r2SCAN+D3(BJ) gives Cs6OTe2 (P-3m1) an effective mass of electrons of 0.40 m₀.

r2SCAN meta-GGA gives Ba3PbF8 (I4/mmm) an effective mass of electrons of 1.40 m₀.

GGA-PBEsol predicts that scheelite-type BaWO4 (I41/a) (remark: doubtful) has an effective mass of electrons of 1.49 m₀.

r2SCAN meta-GGA gives Mg3As2 (R-3c) an effective mass of electrons of 0.54 m₀.

r2SCAN+rVV10 gives Cs3LuAs2 (Ibam) an effective mass of electrons of 0.40 m₀.

r2SCAN+rVV10 gives α-TiNBr an effective mass of electrons of 0.42 m₀.

GGA-PBEsol predicts that Mg3P2O8 (Cmce) (+2% biaxial strain in the (001) plane) has an effective mass of electrons of 0.43 m₀.

r2SCAN meta-GGA gives NiAl2S4 (Imma) an effective mass of electrons of 1.30 m₀.

vdW-DF3-opt2 gives MgCd2Zn2Se5 (I-4m2) an effective mass of electrons of 0.09 m₀.

rVV10 predicts that Xe (Fm-3m) has an effective mass of electrons of 0.35 m₀.

r2SCAN meta-GGA gives Cu2HfSeS2 (C2/m) an effective mass of electrons of 0.79 m₀.

DFT-LDA gives Zr2N2O (I4/mmm) (remark: doubtful) an effective mass of electrons of 0.32 m₀.

r2SCAN meta-GGA predicts that Sr2CoN2 (C2/m) has an effective mass of electrons of 1.30 m₀.

r2SCAN meta-GGA predicts that La3Bi13Ti12O48 (P1) has an effective mass of electrons of 1.10 m₀.

r2SCAN+rVV10 predicts that K2AuAlCl6 (C2) has an effective mass of electrons of 0.93 m₀.

r2SCAN+rVV10 predicts that C6H4BaN2O5 (P-1) has an effective mass of electrons of 7.10 m₀.

HSE06 hybrid DFT predicts that HfO2 (Pbcn) (+0.75% uniaxial strain along [001]) has an effective mass of electrons of 0.93 m₀.

HSE12 predicts that Sn3Si5 (I-42m) has an effective mass of electrons of 0.26 m₀.

r2SCAN+rVV10 gives Cs2AuCl (Cmcm) an effective mass of electrons of 0.72 m₀.

rev-vdW-DF2 gives Ge2Bi2S2Te3 (Cm) (remark: doubtful) an effective mass of electrons of 0.22 m₀.

r2SCAN+rVV10 predicts that C10H14Cl2N8O3 (P-1) has an effective mass of electrons of 4.90 m₀.

r2SCAN meta-GGA gives SrMg2Zr2O7 (Imm2) an effective mass of electrons of 0.56 m₀.

r2SCAN meta-GGA gives NaCuMnSe2 (Cm) (-0.8% biaxial strain in the (001) plane) an effective mass of electrons of 0.21 m₀.

r2SCAN meta-GGA predicts that ScTaRh2Bi2 (Pmn21) has an effective mass of electrons of 0.94 m₀.

r2SCAN meta-GGA predicts that TiV2O7 (Pa-3) has an effective mass of electrons of 0.90 m₀.

r2SCAN+U predicts that Sc2V2O7 (C2/m) has an effective mass of electrons of 2.10 m₀.

r2SCAN meta-GGA gives Na2CaPuF8 (I-4m2) an effective mass of electrons of 46.00 m₀.

r2SCAN meta-GGA predicts that KLa2GaO5 (I4/mcm) has an effective mass of electrons of 1.50 m₀.

v2-sregTM predicts that KCdP (P-6m2) has an effective mass of electrons of 0.06 m₀.

r2SCAN+U gives Rb2V3O8 (P4bm) an effective mass of electrons of 12.00 m₀.

r2SCAN+rVV10 gives Sr3MgBr8 (C222) an effective mass of electrons of 0.43 m₀.

r2SCAN+rVV10 gives Ca(OH)Br (C2/m) an effective mass of electrons of 0.37 m₀.